Calculated properties

## C24H31KN4O16 (P-1)
r2SCAN+rVV10 results
m_e*: 26.00 m0

## CdHgBr3 (C2/m)
r2SCAN+rVV10 results
m_e*: 1.80 m0

## Ga4Y3GdO12 (Pm)
DFT (r2SCAN) results
m_e*: 0.48 m0

## Al2Zn3S5Se (R3)
r2SCAN+rVV10 results
m_e*: 0.23 m0

## AgLa3SiS7 (P63)
DFT (r2SCAN) results
m_e*: 1.20 m0

## anti-La2O3-type Mg3N2, biaxial ε_∥ = +3%, (11-20) plane
TM results
m_e*: 0.16 m0

## Ti2LaKO6 (Amm2)
DFT (PBEsol) results
remark: doubtful
m_e*: 0.60 m0

## MnNa2Ge2S6 (Cc)
DFT (r2SCAN) results
m_e*: 0.88 m0

## PbAgCl3 (Pm)
DFT (r2SCAN) results
m_e*: 0.85 m0

## TlNa2PSe4 (I-42m)
hybrid DFT (HSE06) results
m_e*: 1.81 m0

## AlAgGeSe4 (I-4)
WC results
m_e*: 0.15 m0

## RuAg6F12 (R-3)
DFT (r2SCAN) results
m_e*: 46.00 m0